Simulation summary

Compound & Space group & Case & Method & Mean transverse strain [%] \\
\hline
rutile-type silica & - & -1% uniaxial strain along [110] & PBEsol & 0.110 \\
TiSiO4 & I-4m2 & +2.4% uniaxial strain along [110] & PBEsol & -0.792 \\